DFT results

At the DFT-r2SCAN level, interstitial Ti (Ti_{i}) diffusion in gallium oxide (Ga2O3) (β-phase, +4 charge state) (remark: this method missed its lab check) shows a ΔEm ([0 0 1] direction) of 0.81 eV.